[r2SCAN] Dy₂MgS₄ (space group Fd3̄m): ΔEf = -2.19 eV per atom
[r2SCAN+rVV10] RuAl (110) in contact with CaZrO₃ (001) (remark: this method failed a lab check: a work of adhesion's change between two substrates): work of separation = 1.47 J m-2, interfacial work of adhesion (bounded above by 2γ of the metal) = 1.47 J m-2, Young contact angle θY = 117 degrees
[r2SCAN] Ba₂NdAlO₅ (space group P2₁): largest linear electro-optic coefficient = 5.73 pm/V, largest product of the cubed refractive index and the Pockels coefficient = 40.8 pm/V, largest electro-optic n³r normalised to the permittivity along the field = 1.31 pm/V
[HSE06 + spin-orbit coupling] Hf₂TiS₆ (space group C2/m): intrinsic Seebeck coefficient at 600 K = 134 uV/K, intrinsic Seebeck coefficient at 900 K = 129 uV/K